Calculated properties

r²SCAN+U+rVV10 predicts that CuZn₃O₄ [Pc, No. 7] has a calculated density of 5.79 g/cm3 and an energy relative to the most stable decomposition products of 92 meV per atom.
r²SCAN predicts that Ca₂Ir₄GeP₃ [P4̄m2, No. 115] has a density of states at the Fermi level with spin-orbit coupling of 0.31 per eV per atom.
r²SCAN gives La8Ag2Al [C2/m] (remark: metallic, and in good metals electrons carry most of the heat) a bulk-to-shear modulus ratio of 2.31, a longitudinal wave velocity of 3.06 km s⁻¹, a shear sound velocity of 1.60 km s⁻¹, an average sound speed v_avg of 1.79 km s⁻¹, a ΘD of 168 K and a glass limit of κ_lat of 0.34 W/(m K).
r²SCAN gives TbTaO4 [C2/c] an elastic stiffness C46 of -5.6 GPa.
r²SCAN+rVV10 gives C₅H₅Cl₂Ru [C2/c, No. 15] a chlorine 3p band centre (filled states only, valence band top at zero) of -2.87 eV.
PBEsol+D3 predicts that MgSi₅ [P6̄m2, No. 187] has a ΔEf of 0.29 eV per atom.
r²SCAN predicts that a neutral magnesium-on-molybdenum antisite in MgMo₂Si₂ [P4/mbm, No. 127] (30-atom cell) has an electronic density of states near the Fermi level (within about 0.4 eV) of 0.238 states/eV per atom.
r²SCAN predicts that WRh3 [P63/mmc] has a Bader partial charge averaged over W sites of 1.12 e and a Bader partial charge averaged over Rh sites of -0.37 e.
r²SCAN predicts that IrPd2Pt [P4mm] has an average interband ε₂ between 800 and 2500 nm of 82.
r²SCAN gives Fe13Zn3 [Amm2] a total magnetic moment per atom of 2.13 Bohr magnetons per atom.
Ziman's formula (on r²SCAN's electron-phonon coupling, with PBEsol's spin-orbit correction) gives Sc₂HfB₄N [R3̄m, No. 166] (spin-orbit: if heavy) a phonon-limited TCR at 300 K (r2SCAN, including any SOC correction) of 0.542 % per K.
HSE06 with spin–orbit coupling predicts that electrons in BaCu2P2S6 [P-1] has a S (900 K, doping 1e+18 cm⁻³) of -706 μV K⁻¹, a S (900 K, doping 1e+19 cm⁻³) of -508 μV K⁻¹, a S (900 K, doping 1e+20 cm⁻³) of -311 μV K⁻¹ and a S (900 K, doping 1e+21 cm⁻³) of -124 μV K⁻¹.
r²SCAN+D3(BJ) gives InAl₄AsSbP₃ [Cm, No. 8] a harmonic mean of the directional hole effective masses of 0.344 m0.
HSE06 gives a native bismuth interstitial in Bi₂Mg₄O₉ [P3̄c1, No. 165] (remark: further charges may be stable) a (4+/3+) transition level above the valence band of 0.60 eV, a (4+/3+) transition level below the conduction band of 2.25 eV, a (3+/2+) triple donor level above the valence band of 1.73 eV, a (3+/2+) triple donor level below the conduction band of 1.11 eV, a (2+/+) double donor level above the valence band of 2.42 eV and a (2+/+) double donor level below the conduction band of 0.43 eV.
HSE06 gives TaTiRu₆ [P4/mmm, No. 123] a volume of 14.0 Å³/atom.
r²SCAN predicts that LaMg₃Ag₂ [P6/mmm, No. 191] has an abs. cross section per particle volume (small sphere in water, 400–700 nm) of 30 μm²/μm³ and an abs. cross section per particle volume (small sphere in water, 700–1350 nm) of 3.8 μm²/μm³.
MACE-MPA-0 (machine-learned potential) predicts that TiIr [P4/mmm] (+1.8% shear strain between [001] and [100]) has an E_strained − E_unstrained of 0.923 meV per atom and a shear stress σs of 1.103 GPa.
r²SCAN+rVV10 gives Ba₆RhIr [C2/m, No. 12] an atomization energy per atom of 3.51 eV per atom, a calculated density of 4.96 g/cm3 and a formation energy per atom including spin-orbit coupling of -0.149 eV per atom.
r²SCAN+U gives mullite-type NdMn₂O₅ a √⟨u_a²⟩ of Nd at 298 K of 0.062 Å, an rms vibrational amplitude of Nd in the b direction at 298 K of 0.055 Å, an rms thermal displacement of Nd atoms parallel to c at 298 K of 0.064 Å, a √⟨u_a²⟩ of Mn at 298 K of 0.065 Å, an rms vibrational amplitude of Mn in the b direction at 298 K of 0.055 Å and an rms thermal displacement of Mn atoms parallel to c at 298 K of 0.053 Å.
HSE06 gives a neutral indium-on-magnesium antisite (site 3 of 3) in Mg₅In [Cmmm, No. 65] (36-atom cell, In-rich) (remark: doubtful: it includes the strain energy of another functional's geometry) an E_form of -0.35 eV.
r²SCAN gives Cu₈Ga₇SbO₁₆ [P1, No. 1] a calculated density of 5.94 g/cm3, an energy relative to the most stable decomposition products of 207 meV per atom and an atomization energy per atom of 4.36 eV per atom.
r²SCAN+rVV10 gives ZrAu₂ [I4/mmm, No. 139] (remark: in its own antiferromagnetic order) a total magnetic moment per atom of 0.00 Bohr magnetons per atom.
r²SCAN predicts that CaRh2Sn2 [I4/mmm] has an intensity reflection coefficient at 450 nm of 43 %, an intensity reflection coefficient at 550 nm of 47 %, an intensity reflection coefficient at 633 nm of 48 % and an intensity reflection coefficient at 650 nm of 50 %.
MACE-MPA-0 (machine-learned potential) predicts that Hf₂FeCu [P4/mmm, No. 123] has a volume of 16.3 Å³/atom.